Calculated properties

Compound & Space group & System & Method & Unrelaxed formation energy [eV] & Change of net moment [μB] \\
\hline
BiLuO$_{3}$ & R3c & neutral O vacancy defect (VO), O-rich limit & r2SCAN meta-GGA & 5.20 & 0.0 \\